Simulation summary

Crystal  Symmetry  System  Theory  Result
MnCu₄Al₅  P4/mmm  -  PBEsol+DMFT  maximum dynamically screened moment of a d shell in the paramagnetic state 1.048 μ_B; max. d-shell μ_inst 2.078 μ_B; ratio of the quasiparticle effective mass to the band mass 1.972
LiCu₃MnSe₄  P-43m  neutral Cu monovacancy (V(Cu)), periodic cell with 36 atoms  PBEsol+DMFT  maximum dynamically screened moment of a d shell in the paramagnetic state 3.748 μ_B; max. d-shell μ_inst 3.902 μ_B
Hf₂VSe₄Te₂  Cm  -  PBEsol+DMFT  maximum dynamically screened moment of a d shell in the paramagnetic state 1.606 μ_B; max. d-shell μ_inst 2.279 μ_B; ratio of the quasiparticle effective mass to the band mass 2.686
FeCo3Si2  C2/m  -  PBEsol+DMFT  maximum dynamically screened moment of a d shell in the paramagnetic state 2.188 μ_B; max. d-shell μ_inst 2.482 μ_B
Co3CuAg4  P4/mmm  -  PBEsol+DMFT  maximum dynamically screened moment of a d shell in the paramagnetic state 1.716 μ_B; max. d-shell μ_inst 1.889 μ_B
CoNiO₃  R-3  -  PBEsol+DMFT  maximum dynamically screened moment of a d shell in the paramagnetic state 1.504 μ_B; max. d-shell μ_inst 1.721 μ_B
shandite Co₃Sn₂Se₂  R-3m  -  PBEsol+DMFT  maximum dynamically screened moment of a d shell in the paramagnetic state 0.396 μ_B; max. d-shell μ_inst 1.449 μ_B
SnNi2AuIn2  Cmmm  -  PBEsol+DMFT  maximum dynamically screened moment of a d shell in the paramagnetic state 0.063 μ_B; max. d-shell μ_inst 0.961 μ_B; ratio of the quasiparticle effective mass to the band mass 1.199
FeCo5Ge2  I4/mmm  -  PBEsol+DMFT  maximum dynamically screened moment of a d shell in the paramagnetic state 2.566 μ_B; max. d-shell μ_inst 2.768 μ_B
TiZn₂Sb  I-4m2  -  PBEsol+DMFT  maximum dynamically screened moment of a d shell in the paramagnetic state 0.266 μ_B; max. d-shell μ_inst 1.760 μ_B; ratio of the quasiparticle effective mass to the band mass 1.227
Ta₃Nb₂CrC₆  P3m1  uniaxial [1-100] strain of -3%  PBEsol+DMFT  maximum dynamically screened moment of a d shell in the paramagnetic state 1.245 μ_B; max. d-shell μ_inst 2.196 μ_B; ratio of the quasiparticle effective mass to the band mass 2.196
Sc₂MnCo₃  Cmmm  -  PBEsol+DMFT  maximum dynamically screened moment of a d shell in the paramagnetic state 3.360 μ_B; max. d-shell μ_inst 3.555 μ_B
Ni₅LiP  P4/mmm  uniaxial [110] strain of +3%  PBEsol+DMFT  maximum dynamically screened moment of a d shell in the paramagnetic state 0.335 μ_B; max. d-shell μ_inst 0.994 μ_B; ratio of the quasiparticle effective mass to the band mass 1.719
LuScTi₄Co₆  I4/mmm  P = 7.5 GPa  PBEsol+DMFT  maximum dynamically screened moment of a d shell in the paramagnetic state 0.351 μ_B; max. d-shell μ_inst 1.614 μ_B; ratio of the quasiparticle effective mass to the band mass 1.515
Fe5Ni6Ge  Immm  -  PBEsol+DMFT  maximum dynamically screened moment of a d shell in the paramagnetic state 2.255 μ_B; max. d-shell μ_inst 2.599 μ_B
Cs₄CrGeBr₁₂  R-3m  uniaxial [0001] strain of -3%  PBEsol+DMFT  maximum dynamically screened moment of a d shell in the paramagnetic state 2.996 μ_B; max. d-shell μ_inst 3.251 μ_B
Hf₂FeSi  Cmcm  -  PBEsol+DMFT  maximum dynamically screened moment of a d shell in the paramagnetic state 0.330 μ_B; max. d-shell μ_inst 1.709 μ_B; ratio of the quasiparticle effective mass to the band mass 1.346
ZrMoP  P-62m  -  PBEsol+DMFT  maximum dynamically screened moment of a d shell in the paramagnetic state 0.042 μ_B; max. d-shell μ_inst 1.714 μ_B; ratio of the quasiparticle effective mass to the band mass 1.086
wolframite-type MgMoO4  P2/c  Si substituting for Mg, 1 in 4  PBEsol+DMFT  maximum dynamically screened moment of a d shell in the paramagnetic state 0.863 μ_B; max. d-shell μ_inst 1.653 μ_B
Ti2IrAl3  Cmmm  -  PBEsol+DMFT  maximum dynamically screened moment of a d shell in the paramagnetic state 0.226 μ_B; max. d-shell μ_inst 1.640 μ_B; ratio of the quasiparticle effective mass to the band mass 1.208
Pd₃Se₂  R32  P = 7.5 GPa  PBEsol+DMFT  maximum dynamically screened moment of a d shell in the paramagnetic state 0.029 μ_B; max. d-shell μ_inst 0.823 μ_B; ratio of the quasiparticle effective mass to the band mass 1.073
Au₂CrO₂  P-3m1  +0.5% isotropic strain within the (0001) plane  PBEsol+DMFT  maximum dynamically screened moment of a d shell in the paramagnetic state 2.844 μ_B; max. d-shell μ_inst 3.016 μ_B
delafossite ScCuO₂  R-3m  Mo-for-Sc substitution (Mo(Sc)), substitution level 1/7  PBEsol+DMFT  maximum dynamically screened moment of a d shell in the paramagnetic state 2.705 μ_B; max. d-shell μ_inst 2.887 μ_B
Sb₂CrO₂S₃  I4/mmm  -  PBEsol+DMFT  maximum dynamically screened moment of a d shell in the paramagnetic state 3.445 μ_B; max. d-shell μ_inst 3.649 μ_B